Calculated properties

Calculations on La2YCo2 (C2/c) with r2SCAN meta-GGA yield a main component Vzz of the EFG tensor at La of 13.9 ×10²¹ V/m², a η of the EFG at La of 0.71, a modulus of the lanthanum nuclear quadrupole coupling e²Qq/h of 69.5 MHz, a highest pure quadrupole resonance frequency of lanthanum of 14.1 MHz, a main component Vzz of the EFG tensor at Y of 7.97 ×10²¹ V/m² and a η of the EFG at Y of 0.87. Calculations on monoclinic IrMgPb2O6 (P2_1/c, No. 14) with r2SCAN meta-GGA yield a main component Vzz of the EFG tensor at Pb of -7.74 ×10²¹ V/m², a main component Vzz of the EFG tensor at Mg of -0.34 ×10²¹ V/m², a η of the EFG at Mg of 0.76, a modulus of the magnesium nuclear quadrupole coupling e²Qq/h of 1.62 MHz and a highest pure quadrupole resonance frequency of magnesium of 0.447 MHz. With r2SCAN meta-GGA, we obtain for Zn4BeS5 (I-4m2) a main component Vzz of the EFG tensor at Be of 0.19 ×10²¹ V/m², a η of the EFG at Be of 0.00, a modulus of the beryllium nuclear quadrupole coupling e²Qq/h of 0.243 MHz and a highest pure quadrupole resonance frequency of beryllium of 0.122 MHz. Calculations on CsPbSeF (R-3m) with r2SCAN+rVV10 yield a main component Vzz of the EFG tensor at Se of -10.9 ×10²¹ V/m², a η of the EFG at Se of 0.00, a main component Vzz of the EFG tensor at F of 3.04 ×10²¹ V/m² and a η of the EFG at F of 0.00. Calculations on orthorhombic Ag5La6Sb (Immm, No. 71) with r2SCAN meta-GGA yield a main component Vzz of the EFG tensor at Sb of -1.85 ×10²¹ V/m², a η of the EFG at Sb of 0.11, a modulus of the antimony nuclear quadrupole coupling e²Qq/h of 24.4 MHz and a highest pure quadrupole resonance frequency of antimony of 7.29 MHz. With r2SCAN meta-GGA, we obtain for cubic CrRbCs2H6 (Fm-3m, No. 225) a main component Vzz of the EFG tensor at Cs of 0.008 ×10²¹ V/m², a η of the EFG at Cs of 0.00, a modulus of the cesium nuclear quadrupole coupling e²Qq/h of 0.0006 MHz, a highest pure quadrupole resonance frequency of cesium of 0.0001 MHz, a main component Vzz of the EFG tensor at Rb of 0.009 ×10²¹ V/m² and a η of the EFG at Rb of 0.00. Calculations on struvite-type KMgAsO4·6H2O with r2SCAN+rVV10 yield a main component Vzz of the EFG tensor at K of 1.85 ×10²¹ V/m², a η of the EFG at K of 0.67, a modulus of the potassium nuclear quadrupole coupling e²Qq/h of 2.70 MHz, a highest pure quadrupole resonance frequency of potassium of 1.45 MHz, a main component Vzz of the EFG tensor at Mg of 0.52 ×10²¹ V/m² and a η of the EFG at Mg of 0.56. Calculations on triclinic ZrF4·3H2O (P-1, No. 2) with r2SCAN+rVV10 yield a main component Vzz of the EFG tensor at Zr of -10.8 ×10²¹ V/m², a η of the EFG at Zr of 0.22, a modulus of the zirconium nuclear quadrupole coupling e²Qq/h of 45.9 MHz and a highest pure quadrupole resonance frequency of zirconium of 13.6 MHz. Calculations on monoclinic SnAlAu5 (C2/c, No. 15) with r2SCAN meta-GGA yield a main component Vzz of the EFG tensor at Al of 1.87 ×10²¹ V/m², a η of the EFG at Al of 0.50, a modulus of the aluminum nuclear quadrupole coupling e²Qq/h of 6.63 MHz, a highest pure quadrupole resonance frequency of aluminum of 1.90 MHz, a main component Vzz of the EFG tensor at Sn of -21.0 ×10²¹ V/m² and a η of the EFG at Sn of 0.93. Calculations on monoclinic Hf2PuCa3N6 (C2/m, No. 12) with r2SCAN meta-GGA yield a main component Vzz of the EFG tensor at Hf of 8.54 ×10²¹ V/m², a η of the EFG at Hf of 0.48, a modulus of the hafnium nuclear quadrupole coupling e²Qq/h of 696 MHz and a highest pure quadrupole resonance frequency of hafnium of 146 MHz. Calculations on LaNiRh2B (P4/mmm) with r2SCAN meta-GGA yield a main component Vzz of the EFG tensor at B of 0.06 ×10²¹ V/m², a η of the EFG at B of 0.00, a modulus of the boron nuclear quadrupole coupling e²Qq/h of 0.058 MHz and a highest pure quadrupole resonance frequency of boron of 0.029 MHz. With r2SCAN meta-GGA, we obtain for C40 WSi2 a main component Vzz of the EFG tensor at W of -10.3 ×10²¹ V/m², a η of the EFG at W of 0.22, a main component Vzz of the EFG tensor at Si of -1.39 ×10²¹ V/m² and a η of the EFG at Si of 0.89. With r2SCAN meta-GGA, we obtain for orthorhombic VY3B7 (Cmcm, No. 63) a main component Vzz of the EFG tensor at V of 4.42 ×10²¹ V/m², a η of the EFG at V of 0.17, a modulus of the vanadium nuclear quadrupole coupling e²Qq/h of 5.55 MHz and a highest pure quadrupole resonance frequency of vanadium of 1.19 MHz. With r2SCAN meta-GGA, we obtain for La2MgAg4Sn3 (P-4m2) a main component Vzz of the EFG tensor at La of 7.12 ×10²¹ V/m², a η of the EFG at La of 0.77, a modulus of the lanthanum nuclear quadrupole coupling e²Qq/h of 35.5 MHz, a highest pure quadrupole resonance frequency of lanthanum of 7.12 MHz, a main component Vzz of the EFG tensor at Mg of -0.49 ×10²¹ V/m² and a η of the EFG at Mg of 0.00. Calculations on Ra3Mn2RuO9 (R3m) with r2SCAN+U yield a main component Vzz of the EFG tensor at Ru of 17.4 ×10²¹ V/m², a η of the EFG at Ru of 0.30, a modulus of the ruthenium nuclear quadrupole coupling e²Qq/h of 193 MHz and a highest pure quadrupole resonance frequency of ruthenium of 57.0 MHz. Calculations on monoclinic NbSn6OF15 (Cc, No. 9) with r2SCAN meta-GGA yield a main component Vzz of the EFG tensor at Nb of -5.78 ×10²¹ V/m², a η of the EFG at Nb of 0.18, a modulus of the niobium nuclear quadrupole coupling e²Qq/h of 44.7 MHz, a highest pure quadrupole resonance frequency of niobium of 7.43 MHz, a main component Vzz of the EFG tensor at O of -2.77 ×10²¹ V/m² and a η of the EFG at O of 0.84. With r2SCAN meta-GGA, we obtain for Pd3GaO6 (Cmmm) a main component Vzz of the EFG tensor at Ga of 12.0 ×10²¹ V/m², a η of the EFG at Ga of 0.28, a modulus of the gallium nuclear quadrupole coupling e²Qq/h of 49.8 MHz and a highest pure quadrupole resonance frequency of gallium of 25.2 MHz. Calculations on SrCu(SO4)2 (P-1) with r2SCAN+U yield a main component Vzz of the EFG tensor at Sr of 2.99 ×10²¹ V/m², a η of the EFG at Sr of 0.82, a modulus of the strontium nuclear quadrupole coupling e²Qq/h of 22.0 MHz, a highest pure quadrupole resonance frequency of strontium of 3.46 MHz, a main component Vzz of the EFG tensor at Cu of -23.8 ×10²¹ V/m² and a η of the EFG at Cu of 0.15. With r2SCAN meta-GGA, we obtain for orthorhombic Au5CuMg2 (Pbam, No. 55) a main component Vzz of the EFG tensor at Mg of -0.13 ×10²¹ V/m², a η of the EFG at Mg of 0.91, a modulus of the magnesium nuclear quadrupole coupling e²Qq/h of 0.636 MHz, a highest pure quadrupole resonance frequency of magnesium of 0.171 MHz, a main component Vzz of the EFG tensor at Cu of 1.65 ×10²¹ V/m² and a η of the EFG at Cu of 0.24. Calculations on trigonal MoNbKO6 (P3, No. 143) with r2SCAN meta-GGA yield a main component Vzz of the EFG tensor at K of -1.04 ×10²¹ V/m², a η of the EFG at K of 0.00, a modulus of the potassium nuclear quadrupole coupling e²Qq/h of 1.52 MHz, a highest pure quadrupole resonance frequency of potassium of 0.758 MHz, a main component Vzz of the EFG tensor at Nb of 7.13 ×10²¹ V/m² and a η of the EFG at Nb of 0.00. With r2SCAN meta-GGA, we obtain for orthorhombic AlHgSr (Imm2, No. 44) a main component Vzz of the EFG tensor at Al of 0.60 ×10²¹ V/m², a η of the EFG at Al of 0.40, a modulus of the aluminum nuclear quadrupole coupling e²Qq/h of 2.13 MHz and a highest pure quadrupole resonance frequency of aluminum of 0.619 MHz. With r2SCAN meta-GGA, we obtain for Hf2Ta3Ga4 (P21/c) a main component Vzz of the EFG tensor at Hf of -8.93 ×10²¹ V/m², a η of the EFG at Hf of 0.99, a modulus of the hafnium nuclear quadrupole coupling e²Qq/h of 728 MHz and a highest pure quadrupole resonance frequency of hafnium of 139 MHz. With r2SCAN meta-GGA, we obtain for orthorhombic Ag3YLa (Cmcm, No. 63) a main component Vzz of the EFG tensor at La of 7.30 ×10²¹ V/m², a η of the EFG at La of 0.30, a modulus of the lanthanum nuclear quadrupole coupling e²Qq/h of 36.4 MHz, a highest pure quadrupole resonance frequency of lanthanum of 7.72 MHz, a main component Vzz of the EFG tensor at Y of -0.61 ×10²¹ V/m² and a η of the EFG at Y of 0.58. With r2SCAN meta-GGA, we obtain for BaPt6B4 (P-3m1) a main component Vzz of the EFG tensor at Ba of 13.9 ×10²¹ V/m², a η of the EFG at Ba of 0.00, a modulus of the barium nuclear quadrupole coupling e²Qq/h of 79.5 MHz and a highest pure quadrupole resonance frequency of barium of 39.8 MHz. Calculations on monoclinic Ga8AgCu2 (C2/m, No. 12) with r2SCAN meta-GGA yield a main component Vzz of the EFG tensor at Cu of 1.50 ×10²¹ V/m², a η of the EFG at Cu of 0.65, a modulus of the copper nuclear quadrupole coupling e²Qq/h of 7.97 MHz, a highest pure quadrupole resonance frequency of copper of 4.25 MHz, a main component Vzz of the EFG tensor at Ag of -9.39 ×10²¹ V/m² and a η of the EFG at Ag of 0.17. Calculations on ScZr2Cu4Si4 (Immm) with r2SCAN meta-GGA yield a main component Vzz of the EFG tensor at Sc of -0.50 ×10²¹ V/m², a η of the EFG at Sc of 0.87, a modulus of the scandium nuclear quadrupole coupling e²Qq/h of 2.64 MHz, a highest pure quadrupole resonance frequency of scandium of 0.520 MHz, a main component Vzz of the EFG tensor at Zr of 3.48 ×10²¹ V/m² and a η of the EFG at Zr of 0.45. Calculations on tetragonal SnGa4In3Ba2 (P-4m2, No. 115) with r2SCAN meta-GGA yield a main component Vzz of the EFG tensor at Ba of 2.25 ×10²¹ V/m², a η of the EFG at Ba of 0.27, a modulus of the barium nuclear quadrupole coupling e²Qq/h of 12.9 MHz, a highest pure quadrupole resonance frequency of barium of 6.50 MHz, a main component Vzz of the EFG tensor at Sn of -15.0 ×10²¹ V/m² and a η of the EFG at Sn of 0.00. Calculations on monoclinic Ag2GeS3 (P2_1/c, No. 14) with r2SCAN meta-GGA yield a main component Vzz of the EFG tensor at Ge of -7.01 ×10²¹ V/m², a η of the EFG at Ge of 0.89, a modulus of the germanium nuclear quadrupole coupling e²Qq/h of 33.2 MHz and a highest pure quadrupole resonance frequency of germanium of 5.16 MHz. Calculations on W2RhB2 (Immm) with r2SCAN meta-GGA yield a main component Vzz of the EFG tensor at W of -3.04 ×10²¹ V/m², a η of the EFG at W of 0.33, a main component Vzz of the EFG tensor at Rh of 1.61 ×10²¹ V/m², a η of the EFG at Rh of 0.55, a main component Vzz of the EFG tensor at B of -0.45 ×10²¹ V/m² and a η of the EFG at B of 0.38. Calculations on tetragonal Ga2Zn2Sr (I4/mmm, No. 139) with r2SCAN meta-GGA yield a main component Vzz of the EFG tensor at Sr of 2.58 ×10²¹ V/m², a η of the EFG at Sr of 0.00, a modulus of the strontium nuclear quadrupole coupling e²Qq/h of 19.0 MHz, a highest pure quadrupole resonance frequency of strontium of 3.17 MHz, a main component Vzz of the EFG tensor at Zn of -1.47 ×10²¹ V/m² and a η of the EFG at Zn of 0.00. With r2SCAN meta-GGA, we obtain for rhombohedral CoFe3Sc2 (R-3m, No. 166) a main component Vzz of the EFG tensor at Sc of -0.62 ×10²¹ V/m², a η of the EFG at Sc of 0.00, a modulus of the scandium nuclear quadrupole coupling e²Qq/h of 3.32 MHz, a highest pure quadrupole resonance frequency of scandium of 0.711 MHz, a main component Vzz of the EFG tensor at Fe of -6.32 ×10²¹ V/m² and a η of the EFG at Fe of 0.20. With r2SCAN meta-GGA, we obtain for ThWO4(TeO3) (P21/c) a main component Vzz of the EFG tensor at Te of -52.3 ×10²¹ V/m² and a η of the EFG at Te of 0.21.